Computed values

r²SCAN run on NbVFe intermetallic [Amm2, No. 38] finished: energy above hull (E_hull) = 6 meV atom⁻¹, cohesive energy E_c = 5.33 eV/atom, total density of states (TDOS) at E_F = 0.66 per eV per atom, unrenormalised electronic heat capacity coefficient = 4.65 mJ/(mol K²), ρ_calc = 7.70 g/cm3
r²SCAN run on Mg3RhPd2 [P4/mmm] finished: energy above hull (E_hull) = 9 meV atom⁻¹, cohesive energy E_c = 3.80 eV/atom, total density of states (TDOS) at E_F = 0.27 per eV per atom, unrenormalised electronic heat capacity coefficient = 3.78 mJ/(mol K²), ρ_calc = 7.03 g/cm3
r²SCAN run on lanthanum rhodium aluminum silicide (LaRhAl₄Si₂) [P4/mmm, No. 123] finished: energy above hull (E_hull) = 0.0 meV atom⁻¹, cohesive energy E_c = 4.82 eV/atom, total density of states (TDOS) at E_F = 0.31 per eV per atom, unrenormalised electronic heat capacity coefficient = 5.76 mJ/(mol K²), ρ_calc = 4.64 g/cm3
r²SCAN run on Au₂InGa intermetallic [P2₁/m, No. 11] finished: energy above hull (E_hull) = 18 meV atom⁻¹, cohesive energy E_c = 3.25 eV/atom, total density of states (TDOS) at E_F = 0.28 per eV per atom, unrenormalised electronic heat capacity coefficient = 2.60 mJ/(mol K²), ρ_calc = 12.24 g/cm3, SOC-corrected formation energy = -0.243 eV/atom
r2SCAN+rVV10 run on Y2S [P-3m1] finished: energy above hull (E_hull) = 31 meV atom⁻¹, cohesive energy E_c = 5.44 eV/atom, total density of states (TDOS) at E_F = 0.51 per eV per atom, unrenormalised electronic heat capacity coefficient = 3.63 mJ/(mol K²), ρ_calc = 4.51 g/cm3
r²SCAN run on Pd6Ge2Sb [P-62m] finished: energy above hull (E_hull) = 36 meV atom⁻¹, cohesive energy E_c = 4.34 eV/atom, total density of states (TDOS) at E_F = 0.17 per eV per atom, unrenormalised electronic heat capacity coefficient = 3.60 mJ/(mol K²), ρ_calc = 10.52 g/cm3, SOC-corrected formation energy = -0.455 eV/atom
r²SCAN run on IrAg2Sn8 [P-1] finished: energy above hull (E_hull) = 132 meV atom⁻¹, cohesive energy E_c = 3.49 eV/atom, total density of states (TDOS) at E_F = 0.40 per eV per atom, unrenormalised electronic heat capacity coefficient = 10.4 mJ/(mol K²), ρ_calc = 7.94 g/cm3, SOC-corrected formation energy = 0.056 eV/atom
r2SCAN+rVV10 run on Ge₅AsTe₄ [I4/mmm, No. 139] finished: energy above hull (E_hull) = 113 meV atom⁻¹, cohesive energy E_c = 3.29 eV/atom, total density of states (TDOS) at E_F = 0.41 per eV per atom, unrenormalised electronic heat capacity coefficient = 9.6 mJ/(mol K²), ρ_calc = 6.36 g/cm3, SOC-corrected formation energy = 0.051 eV/atom
r²SCAN run on Y₂Ni₃AuSn₄ intermetallic [P4̄m2, No. 115] finished: energy above hull (E_hull) = 94 meV atom⁻¹, cohesive energy E_c = 4.37 eV/atom, total density of states (TDOS) at E_F = 0.42 per eV per atom, unrenormalised electronic heat capacity coefficient = 9.8 mJ/(mol K²), ρ_calc = 8.52 g/cm3, SOC-corrected formation energy = -0.504 eV/atom
r²SCAN run on Mn₂Pd₆Cu intermetallic [P4₂/mnm, No. 136] finished: energy above hull (E_hull) = 3 meV atom⁻¹, cohesive energy E_c = 4.22 eV/atom, total density of states (TDOS) at E_F = 0.32 per eV per atom, unrenormalised electronic heat capacity coefficient = 6.75 mJ/(mol K²), ρ_calc = 10.33 g/cm3
r²SCAN run on MgAgGa₄ intermetallic [P2/m, No. 10] finished: energy above hull (E_hull) = 108 meV atom⁻¹, cohesive energy E_c = 2.63 eV/atom, total density of states (TDOS) at E_F = 0.31 per eV per atom, unrenormalised electronic heat capacity coefficient = 4.44 mJ/(mol K²), ρ_calc = 6.38 g/cm3
r²SCAN run on LiN [Immm] finished: energy above hull (E_hull) = 0.0 meV atom⁻¹, cohesive energy E_c = 3.57 eV/atom, total density of states (TDOS) at E_F = 0.18 per eV per atom, unrenormalised electronic heat capacity coefficient = 0.84 mJ/(mol K²), ρ_calc = 1.94 g/cm3
r²SCAN run on Zr₂Fe₂Co₁₅ intermetallic [R3̄m, No. 166] finished: energy above hull (E_hull) = 55 meV atom⁻¹, cohesive energy E_c = 4.91 eV/atom, total density of states (TDOS) at E_F = 0.76 per eV per atom, unrenormalised electronic heat capacity coefficient = 34.0 mJ/(mol K²), ρ_calc = 8.48 g/cm3
r2SCAN+rVV10 run on rubidium silver bromide (Rb₃Ag₂Br₇) [I4/mmm, No. 139] finished: energy above hull (E_hull) = 1 meV atom⁻¹, cohesive energy E_c = 2.80 eV/atom, total density of states (TDOS) at E_F = 0.18 per eV per atom, unrenormalised electronic heat capacity coefficient = 4.9 mJ/(mol K²), ρ_calc = 4.43 g/cm3
r²SCAN run on cobalt iridium silicide (CoIrSi) [Pnma, No. 62] finished: energy above hull (E_hull) = 33 meV atom⁻¹, cohesive energy E_c = 5.96 eV/atom, total density of states (TDOS) at E_F = 0.47 per eV per atom, unrenormalised electronic heat capacity coefficient = 3.33 mJ/(mol K²), ρ_calc = 12.66 g/cm3, SOC-corrected formation energy = -0.443 eV/atom
r²SCAN run on magnesium aluminum boride (Mg₃AlB₈) [P6/mmm, No. 191] finished: energy above hull (E_hull) = 0.0 meV atom⁻¹, cohesive energy E_c = 5.04 eV/atom, total density of states (TDOS) at E_F = 0.16 per eV per atom, unrenormalised electronic heat capacity coefficient = 4.7 mJ/(mol K²), ρ_calc = 2.80 g/cm3
r²SCAN run on La2ZnSi3 [P-6m2] finished: energy above hull (E_hull) = 7 meV atom⁻¹, cohesive energy E_c = 4.64 eV/atom, total density of states (TDOS) at E_F = 0.20 per eV per atom, unrenormalised electronic heat capacity coefficient = 2.82 mJ/(mol K²), ρ_calc = 5.39 g/cm3
r2SCAN+rVV10 run on barium indium iodide (Ba₅InI₄) [I4/m, No. 87] finished: energy above hull (E_hull) = 0.0 meV atom⁻¹, cohesive energy E_c = 3.39 eV/atom, total density of states (TDOS) at E_F = 0.33 per eV per atom, unrenormalised electronic heat capacity coefficient = 7.7 mJ/(mol K²), ρ_calc = 4.96 g/cm3, SOC-corrected formation energy = -1.419 eV/atom
r²SCAN run on Sr₃Pd₈In intermetallic [R3m, No. 160] finished: energy above hull (E_hull) = 43 meV atom⁻¹, cohesive energy E_c = 3.98 eV/atom, total density of states (TDOS) at E_F = 0.38 per eV per atom, unrenormalised electronic heat capacity coefficient = 10.7 mJ/(mol K²), ρ_calc = 8.71 g/cm3
r²SCAN run on scandium silver antimonide (ScAgSb₂) [P4/nmm, No. 129] finished: energy above hull (E_hull) = 62 meV atom⁻¹, cohesive energy E_c = 3.49 eV/atom, total density of states (TDOS) at E_F = 0.30 per eV per atom, unrenormalised electronic heat capacity coefficient = 2.80 mJ/(mol K²), ρ_calc = 7.21 g/cm3, SOC-corrected formation energy = -0.498 eV/atom
r²SCAN run on Y₂Au intermetallic [Cmc2₁, No. 36] finished: energy above hull (E_hull) = 67 meV atom⁻¹, cohesive energy E_c = 4.53 eV/atom, total density of states (TDOS) at E_F = 0.82 per eV per atom, unrenormalised electronic heat capacity coefficient = 5.82 mJ/(mol K²), ρ_calc = 7.51 g/cm3, SOC-corrected formation energy = -0.674 eV/atom
r²SCAN run on FeNiIr₂ intermetallic [P4/mmm, No. 123] finished: energy above hull (E_hull) = 18 meV atom⁻¹, cohesive energy E_c = 5.99 eV/atom, total density of states (TDOS) at E_F = 0.72 per eV per atom, unrenormalised electronic heat capacity coefficient = 6.76 mJ/(mol K²), ρ_calc = 16.15 g/cm3, SOC-corrected formation energy = -0.107 eV/atom
r²SCAN run on SrAuAl₄ intermetallic [Cmcm, No. 63] finished: energy above hull (E_hull) = 99 meV atom⁻¹, cohesive energy E_c = 3.62 eV/atom, total density of states (TDOS) at E_F = 0.27 per eV per atom, unrenormalised electronic heat capacity coefficient = 3.78 mJ/(mol K²), ρ_calc = 5.36 g/cm3, SOC-corrected formation energy = -0.377 eV/atom
r²SCAN run on WIr₅Ga₄ intermetallic [P4/mmm, No. 123] finished: energy above hull (E_hull) = 66 meV atom⁻¹, cohesive energy E_c = 5.89 eV/atom, total density of states (TDOS) at E_F = 0.34 per eV per atom, unrenormalised electronic heat capacity coefficient = 7.9 mJ/(mol K²), ρ_calc = 16.82 g/cm3, SOC-corrected formation energy = -0.372 eV/atom